Simulation summary

Crystal & Symmetry & Case & Theory & Remark & Result \\
\hline
Rb$_{3}$AuSn$_{4}$(110) surface & Pmmn & - & r²SCAN & - & surface energy σ 0.20 J/m^2 \\
Y4SnTe4 & C2/m & - & HSE06 with spin–orbit coupling & - & intrinsic S(300 K) along the σ$_{max}$ axis -26 μV K⁻¹; intrinsic S(600 K) along the σ$_{max}$ axis -35 μV K⁻¹; intrinsic S(900 K) along the σ$_{max}$ axis -34 μV K⁻¹; Seebeck coefficient α without doping (second most conductive axis, T = 300 K) -44 μV K⁻¹; Seebeck coefficient α without doping (second most conductive axis, T = 600 K) -59 μV K⁻¹; Seebeck coefficient α without doping (second most conductive axis, T = 900 K) -67 μV K⁻¹ \\
AlGaAs$_{2}$(100) [P$\bar{4}$m2] [zincblende (110)]/GeTe(100) [Fm$\bar{3}$m] interface & - & - & r2SCAN+rVV10 with HSE06 band edges & - & VBO (AlGaAs$_{2}$ − GeTe) -0.88 eV; CBO (AlGaAs$_{2}$ − GeTe) 0.59 eV \\
Ba$_{3}$Lu$_{2}$Se$_{6}$ & I4/mmm & - & GGA-PBEsol & without LO-TO splitting & top zone-centre optical mode 236 cm^-1 \\
C$_{10}$H$_{8}$ClMnN$_{3}$O$_{2}$(100) surface & P$\bar{1}$ & top layer 2 H, then H, from the bulk band edges & r2SCAN+rVV10 & - & surface electron affinity χ 2.55 eV \\
LiAuCl$_{4}$ & C2/c & - & r²SCAN & - & r2SCAN E$_{g}$ w/o SOC 2.07 eV \\
Ta6WMo & I4/mmm & -0.5% biaxial strain in the (110) plane & PET-OMAD-S (machine-learned potential) & - & mean atomic volume 17.0 Å³ per atom \\
Cs$_{2}$Ag$_{2}$ZrS$_{4}$ & C222 & - & r²SCAN & - & one-third of the trace of the high-frequency dielectric tensor 4.345; directionally averaged long-wavelength refractive index 2.084 \\
Sr3AlSb3 & Cmce & interstitial H, in the growth that favours it most & r2SCAN+rVV10 with HSE06 band edges & - & formation energy (E$_{F}$ = E$_{g}$/2) 1.33 eV \\
Co$_{13}$Ni$_{10}$B$_{6}$ & Fm$\bar{3}$m & double counting: fixed, bands: pbesol, kelvin: 600 & PBEsol+DMFT at 600 K with a fixed double counting, paramagnetic & - & charge gap of the paramagnetic DMFT solution 0.0 eV; DMFT mass renormalization 1.93; DMFT-calculated electronic heat capacity coefficient per f.u. 175.8 mJ/(mol K²); maximum persistent local moment μ$_{loc}$ (one Cartesian component, paramagnetic DMFT) 0.66 μ_B; largest single-axis instantaneous local moment from dynamical mean-field theory 1.60 μ_B \\
Au$_{2}$AlP$_{3}$S$_{12}$ & P$\bar{4}$2m & - & a fit to the RPA's screening (on r2SCAN's bands) & - & screening wavenumber 1.19 Å⁻¹ \\
MgWO$_{4}$ & Pbcn & T/K = 600 & r²SCAN & - & lattice contribution to the thermal conductivity along a within one grain of size 100 nm 2.6 W/m-K; intragrain lattice thermal conductivity along b for a grain size of 100 nm 2.5 W/m-K; c-axis lattice thermal conductivity of a single 100 nm grain 2.5 W/m-K \\